## AlAuSi$_2$V$_4$ (P$\bar{6}$m2)
LDA results
unit cell volume (8 atoms): 117.1 Å³

## NiAuIn (Imma)
PBEsol results
cell volume V: 215.0 Å³
number of formula units Z: 4

## Sb$_2$Tm$_6$Zn (P$\bar{6}$2m)
r2SCAN results
volume of the unit cell (Z = 1): 235.9 Å³

## Ga$_8$HgO$_{48}$Se$_{16}$Sr$_3$ (P1)
HSEsol results
volume of the conventional unit cell: 1007 Å³
number of formula units Z: 1

## FePd8 (I4/mmm)
SevenNet-l3i5 (machine-learned potential) results
unit cell volume (Z = 2): 268.2 Å³
volume per atom: 14.90 Å³

## MgO (R-3m)
PBE results
unit cell volume (hexagonal axes): 463.5 Å³
number of atoms in the cell: 48

## Rb2TeO4 (Fd-3m)
r2SCAN results
conventional cell volume (56 atoms): 1124 Å³

## VW (Pm-3m)
HSE06 results
unit cell volume: 28.54 Å³
number of formula units Z: 1

## CsGe$_{10}$Sb$_{10}$Ti$_{10}$ (I4/mmm)
r²SCAN+rVV10 results
cell volume: 1226 Å³
number of atoms in the cell: 62

## Al$_4$Mn$_2$Sc (I4/mmm)
MACE-MPA-0 (machine-learned potential) results
volume of the conventional unit cell: 211.3 Å³
number of atoms in the cell: 14
volume per atom: 15.09 Å³

## AuGe$_2$NiPd$_2$ (P$\bar{6}$m2)
PBEsol results
volume of the conventional unit cell: 88.18 Å³
number of formula units Z: 1

## In$_5$Se$_8$ (P$\bar{4}$2m)
r2SCAN results
cell volume V (13 atoms): 400.3 Å³
volume per atom: 30.79 Å³

## La2BiO2 (I4/mmm)
PBEsol results
cell volume (10 atoms): 228.7 Å³
volume per atom: 22.87 Å³

## Mn$_2$Nd$_2$O$_7$ (Fd$\bar{3}$m)
r2SCAN results
unit cell volume (88 atoms): 1046 Å³

## Ca2Zn5Ga (Cmcm)
r2SCAN results
unit cell volume (Z = 4): 622.4 Å³

## MAB phase manganese aluminum boride
r2SCAN results
volume of the unit cell: 96.00 Å³
number of atoms in the cell: 10
volume per atom: 9.600 Å³

## BS$_3$Sc$_4$ (Cmmm)
HSE06 results
cell volume: 272.6 Å³
number of atoms in the cell: 16
volume per atom: 17.04 Å³

## iron monoaluminide (Pm$\bar{3}$m)
r2SCAN results
unit cell volume (Z = 1): 23.13 Å³
volume per atom: 11.56 Å³

## La2Pa2Se7 (Imm2)
r²SCAN+rVV10 results
cell volume V: 570.2 Å³
number of formula units Z: 2

## BeCe$_2$Ir$_3$ (R$\bar{3}$m)
r2SCAN results
unit cell volume (hexagonal axes): 306.7 Å³
number of atoms in the cell: 18
volume per atom: 17.04 Å³

## Bi$_5$In$_2$O$_{12}$ (C2/m)
r2SCAN results
cell volume V: 549.9 Å³
number of formula units Z: 2

## CdF$_8$Sr$_3$ (Pm$\bar{3}$m)
revPBE+D3(BJ) results
unit-cell volume: 192.5 Å³
number of atoms in the cell: 12

## NiAs-type NiTe (P63/mmc)
LDA results
unit cell volume: 70.13 Å³
number of atoms in the cell: 4
volume per atom: 17.53 Å³

## HfO$_6$Pb$_2$Ti (P4/mmm)
SevenNet-0+D3(BJ) (machine-learned potential) results
cell volume: 132.1 Å³
number of formula units Z: 1

## SnGe2O6 (C222)
MACE-MPA-0 (machine-learned potential) results
unit cell volume: 337.4 Å³
number of formula units Z: 2

## AgMgP (P4/nmm)
r²SCAN+D3(BJ) results
unit-cell volume (6 atoms): 103.6 Å³
volume per atom: 17.26 Å³

## BiKO$_4$Ti (P4/nmm)
AM05 results
cell volume: 196.9 Å³
number of formula units Z: 2

## CaSnTe$_2$ (C2/m)
PET-OMat-S (machine-learned potential) results
conventional cell volume (8 atoms): 263.7 Å³

## PtAg6 (R-3m)
r2SCAN results
cell volume V (hexagonal axes, 21 atoms): 357.8 Å³

## Cs2SbOF5 (I4mm)
HSE06 results
volume of the conventional unit cell (18 atoms): 412.5 Å³
volume per atom: 22.92 Å³

## Ni$_5$Ru$_3$ (Cmmm)
MACE-MPA-0 (machine-learned potential) results
unit cell volume (Z = 2): 194.3 Å³

## V7Co (Pm-3)
PBEsol results
volume of the unit cell: 100.9 Å³
number of formula units Z: 1